{"formula": "Ca2AgAu3Sn4", "sg": "P-4m2", "xc": "r2SCAN", "volume [Å³/atom]": 24.2}
{"formula": "BeHgSe2", "sg": "I-42d, No. 122", "case": "Eu-on-Hg substitution, in the growth that favours it most", "xc": "r²SCAN with HSE06 band edges", "formation energy at the VBM for charge state +1 [eV]": 0.62, "formation energy at the VBM for charge state 0 [eV]": 1.15, "formation energy at the VBM for charge state -1 [eV]": 3.73}
{"formula": "alpha-quartz silica", "case": "Zr-on-Si substitution neighboring a Ga-on-Si substitution", "xc": "HSE06", "remark": "the host may rearrange around Ga_Si–Zr_Si(+1)", "binding energy of the complex (Fermi level at the valence band maximum, energy released on pairing) [eV]": 0.28}
{"formula": "Sn2RuNiTa2", "sg": "I-42d, No. 122", "case": "mobile holes (h⁺)", "xc": "HSE06+SOC", "maximum S²σ/τ at room temperature for abs(S) ≥ 100 μV/K [×10¹⁰ W/(m K² s)]": 14}
{"formula": "KNbWO6", "sg": "Ima2", "xc": "HSE06", "calculated smallest direct gap [eV]": 4.68}
{"formula": "anatase titanium dioxide", "sg": "I41/amd, No. 141", "case": "Y-on-Ti substitution neighboring a Mg-on-Ti substitution", "xc": "HSE06", "remark": "the host may rearrange around Mg_Ti–Y_Ti(0)", "binding energy of the complex ((Mg_Ti-Y_Ti) (q = 0) formed from Mg_Ti (q = 0) + Y_Ti (q = 0), energy released on pairing) [eV]": 0.92}
{"formula": "Pt5Mo", "sg": "Cmmm, No. 65", "xc": "r2SCAN", "mass density [g/cm³]": 19.43, "mean NN distance [angstrom]": 2.730, "lattice parameter a [angstrom]": 3.905, "lattice parameter b [angstrom]": 11.86, "c-axis length [angstrom]": 3.954, "mean Pt-site bond distance (CN = 12) [angstrom]": 2.791}
{"formula": "ZnMnFe4O8", "sg": "F-43m", "xc": "r²SCAN+U and HSE06", "elastic tensor component C11 [GPa]": 243, "elastic tensor component C12 [GPa]": 147, "elastic tensor component C44 [GPa]": 88.8}
{"formula": "PuHgRbSe3", "sg": "Cmcm, No. 63", "xc": "r²SCAN+rVV10", "net magnetic moment μ [Bohr magnetons per atom]": 0.83}
{"formula": "Cu2Mg2Ba", "sg": "I4/mmm, No. 139", "case": "-1.5% uniaxial strain along [001]", "xc": "r²SCAN+SOC", "density of states within about 0.2 eV of the Fermi energy [states/eV per atom]": 0.548, "axial stress under uniaxial loading (tensile positive) [GPa]": -0.462}
{"formula": "AuNa3S2", "sg": "R-3c, No. 167", "xc": "r2SCAN", "elastic tensor component C11 [GPa]": 44.3, "elastic tensor component C12 [GPa]": 19.9, "elastic tensor component C13 [GPa]": 18.8, "elastic tensor component C33 [GPa]": 88.1, "elastic tensor component C44 [GPa]": 14.5, "elastic tensor component C14 [GPa]": 1.8}
{"formula": "CdI2-type tin diselenide", "case": "Nb-on-Sn substitution", "xc": "r²SCAN+rVV10 with HSE06 band edges", "unpaired electron number in the q = +1 state": 0.00, "unpaired electron number in the q = 0 state": 1}